When CuRbO2 in Cmcm, orthorhombic is calculated with DFT-HSE06, the computed least direct gap is 3.46 eV, the computed band gap with spin-orbit coupling is 3.05 eV, the density is 3.82 g/cm³ and the energy above competing phases is -36 meV/atom.

We ran r2SCAN+rVV10 on C7H6CoN4 in C2/c, monoclinic and found that its effective density of valence states at 300 K is 8.8e+20 per cm³ and its distance to the next valence band of its spin is 0.35 eV.

When RhCoAsO6 in P-31c, trigonal is calculated with r2SCAN+U, the rms displacement at 298 K (Co, c) is 0.072 Å, the rms displacement at 298 K (Co, perpendicular to c) is 0.067 Å, the rms displacement at 298 K (Rh, c) is 0.060 Å, the rms displacement at 298 K (Rh, perpendicular to c) is 0.048 Å, the rms displacement at 298 K (As, c) is 0.064 Å and the rms displacement at 298 K (As, perpendicular to c) is 0.053 Å.

When Ga6P2As3Sb in P-4m2, tetragonal ((001) biaxial strain, ε_∥ = +3%, ε_⊥ = 0) is calculated with GFN1-xTB (tight binding) (remark: without LO-TO splitting), the highest zone-center phonon frequency is 291 cm⁻¹.

We ran DFT-r2SCAN on Hf4InN2S in P-6m2, hexagonal and found that its colour CIELAB (L*) is 78, its colour CIELAB (a*) is 0.00, its colour CIELAB (b*) is 2 and its colour CIELAB (C*) is 2.

When Pt6VTi in P4/mmm, tetragonal is calculated with DFT-r2SCAN, the formation energy is -0.72 eV per atom.

When U2PtS4 in Fdd2, orthorhombic is calculated with DFT-r2SCAN, the formation energy is -1.56 eV per atom.

When U3CeNa3Se8 in R-3m, rhombohedral is calculated with r2SCAN+rVV10, the volume is 28.0 Å³ per atom.

We ran r2SCAN+rVV10 on Gd2TeS2 in P-3m1, trigonal and found that its isochoric specific heat at 298 K is 0.232 J/(g K).

When Al2InAu4La in R-3m, rhombohedral is calculated with DFT-r2SCAN, the electrons per atom (filled shells, La 5d) is 2.1, the band centre from the Fermi level (filled shells, La 5d) is -2.51 eV, the electrons per atom (filled shells, La 4f) is 0.2, the band centre from the Fermi level (filled shells, La 4f) is -2.09 eV, the electrons per atom (filled shells, Au 5d) is 9.6 and the band centre from the Fermi level (filled shells, Au 5d) is -5.21 eV.

We ran r2SCAN+rVV10 on Pm-3m TiRu(111) on Pnma La2TiO5(001) and found that its shortest distance across is 1.91 Å and its interface dipole is 2.06 eV.

When Co5Ti in P-62m, hexagonal is calculated with DFT-PBEsol, the formation energy is -0.14 eV per atom.